DFT results

## Ni2CaSiH (Cmcm, No. 63)
PBEsol+DMFT at 600 K with a fixed double counting, paramagnetic results
gap in the paramagnetic DMFT spectral function: 0.0 eV
m*/m_band (DMFT): 1.20
linear specific-heat coefficient γ (DMFT, per f.u.): 4.7 mJ/(mol K²)
max. local √⟨m_z²⟩ (DMFT): 0.95 Bohr magnetons
DMFT long-time local moment along one axis in the paramagnetic state, maximum over sites: 0.10 Bohr magnetons